Simulation summary

At the r²SCAN, of the electrons alone, at long wavelengths level, Li2HgCl4 in I-42m, tetragonal shows a refractive index anisotropy (Δn) of 0.017 and a refractive index of 1.726.

According to r²SCAN, of the electrons alone, alpha-GeSe in Pnma, orthorhombic has a refractive index anisotropy (Δn) of 0.190 and a refractive index of 3.563. Experimentally, GeSe (Pnma) has a refractive index of 4.25 (at 589 nm).

According to r²SCAN, of the electrons alone, NbCO4 in Cmmm, orthorhombic has a refractive index anisotropy (Δn) of 0.241 and a refractive index of 1.967.

At the r²SCAN, of the electrons alone, at long wavelengths level, UB2O6 in C2/c, monoclinic shows a refractive index anisotropy (Δn) of 0.192 and a refractive index of 1.792.